Calculated properties

Formula; Space group; Method; Remark; Formation energy [eV/atom]
C7H14AgF3O3S4Si; P2_1; r2SCAN+rVV10; -; -0.49
InSbSSe2; P3m1; LDA; -; -0.42
AlGaCu; P4/nmm; TPSS; -; -0.09
Cs2SnCl4Br2; I4/mmm; LAK; -; -1.78
Pb3Sn2S2Se3; R3m; HSE06; -; -0.50
C6H5CuN4O2S; P2_1/c; r2SCAN+rVV10; -; -0.07
Sn4Se4Br; I4/m; r2SCAN+rVV10; -; -0.47
BaRu2Ge2; Fddd; r2SCAN+SOC; doubtful: it includes the strain energy of another functional's geometry; -0.54
Ta4Nb3V; P4/mmm; r2SCAN+rVV10; doubtful: it includes the strain energy of another functional's geometry; 0.02
PbGe4O9; P321; r2SCAN; -; -1.73
RuGaO4; P-42_1m; HSE06; -; -1.30
Zn2ScHf; Fm-3m; vdW-DF3-opt1; -; -0.29
Ca2Rh3Ir2B4; Fmmm; r2SCAN; -; -0.72
CdLi4Ge2TeSe6; C2; r2SCAN; -; -0.86
Zn2Pb3STe4; Cm; r2SCAN+SOC; doubtful: it includes the strain energy of another functional's geometry; -0.38
CrCo2Te6; R3; r2SCAN; -; -0.10